DFT results

Formula, Symmetry, Functional, Remark, Result
WSeS, P-3m1, rev-vdW-DF2, -, unit cell volume 232.8 Å³; number of formula units Z 4
AlZnAsS, #25, r2SCAN, -, conventional cell volume 84.88 Å³; number of formula units Z 1
Mn2Cd3SeTe4, #119, r2SCAN, not the ground state, volume of the unit cell (20 atoms) 650.3 Å³
Pb3Y4Si, #38, r2SCAN, -, unit cell volume (Z = 2) 436.3 Å³; volume per atom 27.27 Å³
NbZrSrBaO6, #99, PBE, -, volume of the conventional unit cell (Z = 1) 143.1 Å³
InAu, #194, WC, -, cell volume 89.29 Å³; number of atoms in the cell 4; volume per atom 22.32 Å³
MnBi10Te7, #164, r2SCAN+U+rVV10, -, unit cell volume (Z = 2) 1222 Å³
AgNiC4N4, #63, r2SCAN+D3(BJ), -, unit cell volume 639.5 Å³; number of atoms in the cell 40; volume per atom 15.99 Å³
CuIrSi2, #11, r2SCAN, -, unit cell volume 111.8 Å³; number of atoms in the cell 8
SnIn, #59, r2SCAN, -, cell volume V (Z = 2) 107.5 Å³
Al2MgTe2S2, #164, r2SCAN, -, unit-cell volume (7 atoms) 188.5 Å³
Ti2ZrScP2, #107, r2SCAN, -, unit cell volume (Z = 2) 198.2 Å³
Zn2CdO3, #44, PBEsol, -, cell volume V 157.7 Å³; number of atoms in the cell 12
AlIn5YN7, #160, SevenNet-l3i5 (machine-learned potential), -, volume of the conventional unit cell (hexagonal axes) 531.2 Å³; number of formula units Z 3
GaSc9N9, #123, r2SCAN, -, unit cell volume (19 atoms) 221.9 Å³; volume per atom 11.68 Å³
Hf3InN, Pm-3m, PBEsol, -, unit-cell volume 86.12 Å³; number of formula units Z 1
Al3GaP2As2, #35, HSE06, -, cell volume V 345.9 Å³; number of formula units Z 2
BeTe, #216, revPBE+D3, -, cell volume V 170.3 Å³; number of formula units Z 4
zircon-type GdAsO4, -, PBE0, -, conventional cell volume 326.2 Å³; number of formula units Z 4
MgGeTeO6, #163, HSE06, -, volume of the conventional unit cell (18 atoms) 194.6 Å³
InCuY2, #225, rSCAN, -, unit cell volume 385.2 Å³; number of atoms in the cell 16
Zn2SeTe, P3m1, RPBE, -, volume of the unit cell (4 atoms) 110.8 Å³; volume per atom 27.69 Å³
Th5Cu2P2O8, #139, r2SCAN, -, conventional cell volume 515.8 Å³; number of atoms in the cell 34; volume per atom 15.17 Å³
NiPdGeSi, #25, PBEsol, -, volume of the conventional unit cell 53.65 Å³; number of atoms in the cell 4; volume per atom 13.41 Å³